{"formula": "beryllium telluride", "sg": "Pnma", "xc": "r²SCAN", "unit cell volume [Å³]": 420.8, "number of formula units Z": 8}